DFT results

PBEsol+DMFT at 600 K with a fixed double counting predicts that SnTc<sub>2</sub>Ti<sub>3</sub> (space group P-3m1, trigonal) (double counting: fixed, bands: pbesol, kelvin: 600) has a spectral weight on magnetic ions normalised to the total at the poorer edge of the DMFT energy gap, assigned 0 if there is no gap or a broad band sets it of 0.00 % and an electronic heat capacity coefficient by DMFT of 3.66 mJ/(mol K²).